First-principles data

compound; space group; functional; remark; result
Ca2BiTaO6; P21/c, no. 14; DFT-r2SCAN; -; cell volume V (Z = 2) 279.2 Å³
cubic zirconium dioxide; -; HSE12; -; "cell volume V 129.7 Å³; number of formula units Z 4"
wurtzite gallium(III) nitride; -; PET-OMAD-S (machine-learned potential); -; "cell volume V 45.52 Å³; number of formula units Z 2"
ZnGa2SeS3; Cm, no. 8; DFT-r2SCAN; -; "cell volume V 302.5 Å³; number of atoms in the cell 14"
hexagonal copper monosulfide; -; DFT-PBEsol; -; cell volume V (Z = 6) 196.6 Å³
Hf2C; P-3m1, no. 164; DFT-r2SCAN; -; cell volume V (3 atoms) 49.38 Å³
Zr2NiPd; Pmc21, no. 26; MACE-MPA-0 (machine-learned potential); -; cell volume V (Z = 2) 144.4 Å³
Y3Pt3Sn; Cmcm, no. 63; DFT-r2SCAN; doubtful: it relaxed to a cell whose proportions differ from the given one's by over 8%; "cell volume V 630.5 Å³; number of atoms in the cell 28"